DFT results

L10 FePd by r2SCAN meta-GGA -> thermal pressure at 300 K (a) 8.5 MPa/K, thermal pressure at 300 K (b) 8.5 MPa/K, thermal pressure at 300 K (c) 4.9 MPa/K
Fr3PdF5 (space group P4/mbm) by HSE06 hybrid DFT -> calculated least direct gap 4.72 eV, calculated band gap with spin-orbit coupling 4.55 eV, calculated least direct gap with spin-orbit coupling 4.58 eV
Mg-Pd-Ga compound Mg<sub>3</sub>Pd<sub>2</sub>Ga (space group P4/mmm, #123) by r2SCAN meta-GGA -> states at the Fermi level per eV per atom of its element (Pd 4d) 0.16, states at the Fermi level per eV per atom of its element (Ga 4s) 0.10, states at the Fermi level per eV per atom of its element (Ga 4p) 0.43
FeAlTiO5 (space group Cmc21) by r²SCAN+U, with faces that a learned potential relaxed and DFT didn't -> formation energy of a 5 nm particle, from slabs that a learned potential relaxed and DFT didn't -2.686 eV per atom
BeB<sub>2</sub>O<sub>4</sub> (space group R-3, #148) by r2SCAN meta-GGA -> density 3.16 g/cm³, energy above competing phases -25 meV/atom, cohesive energy 6.64 eV/atom
Li<sub>8</sub>N<sub>2</sub>Se (space group I4<sub>1</sub>md, #109), V<sub>Se</sub> by r²SCAN with HSE06 band edges (remark: further charges may be stable) -> emission width at 300 K (hole capture at charge 0) 0.44 eV
LiNbO3-type PbZnO3 (space group R3c) by HSE06 hybrid DFT -> calculated band gap 1.17 eV
hexagonal GeO<sub>2</sub>, S<sub>O</sub>, in the growth regime where the defect forms most readily by r²SCAN with HSE06 band edges (remark: further charges may be stable) -> formation energy with Fermi level at valence band top (charge +4) -4.79 eV, formation energy with Fermi level at valence band top (charge +3) -3.57 eV, formation energy with Fermi level at valence band top (charge +2) -2.18 eV, formation energy with Fermi level at valence band top (charge +1) -0.90 eV, formation energy with Fermi level at valence band top (charge 0) 0.80 eV
HgZn<sub>2</sub>STe<sub>2</sub> (space group I-4m2, #119) by HSE06 hybrid DFT -> calculated band gap 1.03 eV
GaSn4Te5 (space group Immm) by r²SCAN+rVV10 -> field gradient Vzz (Ga) -0.31 ×10²¹ V/m², field gradient's asymmetry (Ga) 0.51, quadrupole coupling size (Ga) 1.28 MHz, highest NQR line (Ga) 0.666 MHz
tungsten palladium boride W<sub>3</sub>PdB<sub>3</sub> (space group Cmcm, #63) by r2SCAN meta-GGA -> field gradient Vzz (Pd) -3.85 ×10²¹ V/m², field gradient's asymmetry (Pd) 0.65, quadrupole coupling size (Pd) 61.4 MHz, highest NQR line (Pd) 17.2 MHz
anglesite (PbSO<sub>4</sub>) (space group Pnma, #62) by B3LYP -> calculated band gap 5.84 eV